Computed values

When LiGaSTe (Cc) is calculated with LDA, the unit-cell volume is 374.6 Å³ and the number of formula units Z is 4.
When rhombohedral CsBiTe2 (R-3m) is calculated with r²SCAN, the unit-cell volume (hexagonal axes) is 498.2 Å³ and the number of atoms in the cell is 12.
When TaSiGe (F222) is calculated with PBEsol, the unit-cell volume is 363.7 Å³ and the number of formula units Z is 8.
We ran PBEsol on tetragonal Cr2Pt3 (I4/mmm) and found that its unit-cell volume is 135.1 Å³, its number of atoms in the cell is 10 and its volume per atom is 13.51 Å³.
We ran AM05 on cubic MgPdAgIn (F-43m) and found that its unit-cell volume (16 atoms) is 275.8 Å³ and its volume per atom is 17.24 Å³.
When cubic Li2MgAl (Fm-3m) is calculated with r²SCAN, the unit-cell volume (16 atoms) is 274.2 Å³ and the volume per atom is 17.14 Å³.
We ran MACE-MPA-0 (machine-learned potential) on cubic IrCoAl2 (Fm-3m) and found that its unit-cell volume (16 atoms) is 205.3 Å³.
When LaYH2O4 (Pm) is calculated with PBE, the unit-cell volume is 99.54 Å³ and the number of formula units Z is 1.
When trigonal CsInSn2S6 (P-31m) is calculated with r²SCAN, the unit-cell volume is 309.8 Å³ and the number of formula units Z is 1.
When tetragonal VIr5 (P4/mmm) is calculated with r²SCAN, the unit-cell volume is 168.1 Å³ and the number of formula units Z is 2.
When triclinic Ga2Al2S2TeSe3 (P1) is calculated with PET-OMAD-S (machine-learned potential), the unit-cell volume is 246.5 Å³ and the number of atoms in the cell is 10.
When orthorhombic silver indium ditelluride (Pca2_1) is calculated with PBEsol, the unit-cell volume (16 atoms) is 532.0 Å³ and the volume per atom is 33.25 Å³.
When hcp Zn (P63/mmc) is calculated with r²SCAN, the unit-cell volume (2 atoms) is 28.71 Å³ and the volume per atom is 14.36 Å³.
When VFeCoBe (R-3m) is calculated with PBEsol, the unit-cell volume (hexagonal axes) is 238.6 Å³ and the number of atoms in the cell is 24.
We ran r²SCAN on monoclinic Pd8InSb2 (C2/m) and found that its unit-cell volume is 368.3 Å³ and its number of formula units Z is 2.
We ran PBEsol on orthorhombic Cd3Cu5 (Pmm2) and found that its unit-cell volume (8 atoms) is 117.1 Å³.
When orthorhombic K4Au2PSb (Amm2) is calculated with HSE06, the unit-cell volume (16 atoms) is 510.0 Å³ and the volume per atom is 31.87 Å³.
We ran r²SCAN on Cr2InSi (P-1) and found that its unit-cell volume (Z = 20) is 1288 Å³.
When LN-type zinc tin trioxide is calculated with r²SCAN, the unit-cell volume (hexagonal axes, Z = 6) is 337.8 Å³.
We ran BLYP on tetragonal BeCu2GeSe4 (I-42m) and found that its unit-cell volume is 358.1 Å³, its number of formula units Z is 2 and its volume per atom is 22.38 Å³.
We ran revPBE on tetragonal dimolybdenum nitride and found that its unit-cell volume is 146.6 Å³ and its number of formula units Z is 4.
We ran PBE on hexagonal HoFe3Ge2 (P6/mmm) and found that its unit-cell volume is 90.78 Å³ and its number of formula units Z is 1.
We ran r2SCAN+rVV10 on orthorhombic Cs2MgBr4 (Pnma) and found that its unit-cell volume is 1070 Å³ and its number of atoms in the cell is 28.
We ran MACE-MPA-0 (machine-learned potential) on tetragonal Ca2BiTaO6 (P4/mmm) and found that its unit-cell volume is 151.8 Å³ and its number of atoms in the cell is 10.